formula & space group & functional & conduction spin splitting [meV] \\
\hline
trigonal Mo$_{2}$WSe$_{6}$ & P3m1 & r2SCAN+SOC & 24 \\